Simulation summary

TbNdO3 (P3m1) by r²SCAN -> orientationally averaged coefficient of linear thermal expansion αL at room temperature from fully quasiharmonic r²SCAN calculations 11.6 ×10⁻⁶ K⁻¹, proportion of the positive part of the thermal expansion coefficient α at room temperature cancelled by phonons with Grüneisen parameter γ < 0, from the r2SCAN functional 0.0 %
Al9Co3Y2 (Cmcm) by r²SCAN -> orientationally averaged coefficient of linear thermal expansion αL at room temperature from fully quasiharmonic r²SCAN calculations 10.4 ×10⁻⁶ K⁻¹, proportion of the positive part of the thermal expansion coefficient α at room temperature cancelled by phonons with Grüneisen parameter γ < 0, from the r2SCAN functional 0.0 %
AlTi2B2 (P-6m2) by r2SCAN, fully quasi-harmonic -> orientationally averaged coefficient of linear thermal expansion αL at room temperature from fully quasiharmonic r²SCAN calculations 6.6 ×10⁻⁶ K⁻¹